First-principles data

When MoTiN2 (R3m) is calculated with DFT-PBEsol, the lowest optical phonon at the zone centre (negative if imaginary) is 127.3 cm⁻¹.
We ran DFT-PBEsol on lead chlorobromide (P4/nmm) and found that its lowest optical phonon at the zone centre (negative if imaginary) is -61.99 cm⁻¹.
We ran PET-MAD-S 1.6 (machine-learned potential) on AuAg2In (P-3m1) and found that its lowest optical phonon at the zone centre (negative if imaginary) is 52.46 cm⁻¹.
When scandium tantalate (Cmmm) is calculated with SevenNet-0 (machine-learned potential), the lowest optical phonon at the zone centre (negative if imaginary) is 44.00 cm⁻¹.
We ran DFT-PBEsol on B2NP (P3m1) (+1.5% (0001) biaxial strain) and found that its lowest optical phonon at the zone centre (negative if imaginary) is 263.0 cm⁻¹, its mean lattice thermal conductivity at 300 K is 25.59 W/(m K), its lattice thermal conductivity across the c axis at 300 K is 21.12 W/(m K), its lattice thermal conductivity along the c axis at 300 K is 34.51 W/(m K) and its mean lattice thermal conductivity at 300 K with a single isotope of each element is 26.24 W/(m K).
We ran DFT-PBE on PdGeAs (F-43m) and found that its lowest optical phonon at the zone centre (negative if imaginary) is 120.4 cm⁻¹.
When 2H-silicon carbide (-0.75% (10-10) biaxial strain) is calculated with GFN1-xTB (tight binding), the lowest optical phonon at the zone centre (negative if imaginary) is 230.7 cm⁻¹.
We ran PET-OMAD-S (machine-learned potential) on TiAgAl2 (P4/mmm) and found that its lowest optical phonon at the zone centre (negative if imaginary) is 139.7 cm⁻¹.
When TiNbGe (P3m1) is calculated with DFT (r2SCAN), the lowest optical phonon at the zone centre (negative if imaginary) is 106.8 cm⁻¹.
We ran DFT (r2SCAN) on AlB2-type HfB2 (P6/mmm) and found that its lowest optical phonon at the zone centre (negative if imaginary) is 448.1 cm⁻¹.
When KZnSb (P-6m2) is calculated with DFT-PBEsol, the lowest optical phonon at the zone centre (negative if imaginary) is 71.24 cm⁻¹, the mean lattice thermal conductivity at 300 K is 2.585 W/(m K), the lattice thermal conductivity across the c axis at 300 K is 3.463 W/(m K), the lattice thermal conductivity along the c axis at 300 K is 0.828 W/(m K) and the mean lattice thermal conductivity at 300 K with a single isotope of each element is 2.619 W/(m K).
When silver subfluoride (Ag2F) (-1% axial strain in the [1-100] direction) is calculated with MACE-MPA-0 (machine-learned potential), the lowest optical phonon at the zone centre (negative if imaginary) is 77.98 cm⁻¹.